Cu2CdSiSe2S2 in C2, holes | HSE06 with spin–orbit coupling | peak thermoelectric power factor per relaxation time at 300 K for a thermopower magnitude of 100 μV/K or more 13 ×10¹⁰ W/(m K² s)
skutterudite IrP₃, hole transport | r2SCAN with spin–orbit coupling (remark: The undoped crystal's own electrons and holes change the coefficient by 10 μV/K or more up to 10¹⁸ per cm³ at 600 K and up to 10¹⁹ at 900 K, and the second set's often at heavier doping and lower temperature too. Those values hang on the gap, and on giving electrons and holes the same relaxation time. r2SCAN usually makes a gap too narrow. HSE06 gives these bands a gap of 0.78 eV) | peak relaxation-time-normalized power factor at 300 K 1.6 ×10¹⁰ W/(m K² s) | peak relaxation-time-normalized power factor at 600 K 4.3 ×10¹⁰ W/(m K² s) | peak relaxation-time-normalized power factor at 900 K 7.5 ×10¹⁰ W/(m K² s)
GeSb₂Te₄ in No. 160, mobile electrons | HSE06 with spin–orbit coupling | peak thermoelectric power factor per relaxation time at 600 K for a thermopower magnitude of 100 μV/K or more 29 ×10¹⁰ W/(m K² s)
Ag₂In₂SiSe₆ in No. 9, hole transport | HSE06 with spin–orbit coupling | peak thermoelectric power factor per relaxation time at 300 K for a thermopower magnitude of 100 μV/K or more 7.4 ×10¹⁰ W/(m K² s)
zinc-blende AlN, hole transport | HSE06 with spin–orbit coupling | peak relaxation-time-normalized power factor at 300 K 47 ×10¹⁰ W/(m K² s) | peak relaxation-time-normalized power factor at 600 K 98 ×10¹⁰ W/(m K² s) | peak relaxation-time-normalized power factor at 900 K 140 ×10¹⁰ W/(m K² s)
Mg2ZnSe2S in Cmc21, holes | HSE06 with spin–orbit coupling | peak relaxation-time-normalized power factor at 300 K 6.8 ×10¹⁰ W/(m K² s) | peak relaxation-time-normalized power factor at 600 K 19 ×10¹⁰ W/(m K² s) | peak relaxation-time-normalized power factor at 900 K 31 ×10¹⁰ W/(m K² s)
SrPd in No. 63, mobile electrons | r2SCAN with spin–orbit coupling (remark: The undoped crystal's own electrons and holes change the coefficient by 10 μV/K or more up to 10²⁰ per cm³ at 300 K, up to 10²¹ at 600 K and up to 10²¹ at 900 K, and the second set's often at heavier doping and lower temperature too. Those values hang on the overlap, and on giving electrons and holes the same relaxation time) | peak relaxation-time-normalized power factor at 300 K 15 ×10¹⁰ W/(m K² s) | peak relaxation-time-normalized power factor at 600 K 28 ×10¹⁰ W/(m K² s) | peak relaxation-time-normalized power factor at 900 K 36 ×10¹⁰ W/(m K² s)
AgZn₂InTe₄ in No. 121, mobile electrons | r2SCAN with spin–orbit coupling | peak thermoelectric power factor per relaxation time at 600 K for a thermopower magnitude of 100 μV/K or more 3.1 ×10¹⁰ W/(m K² s)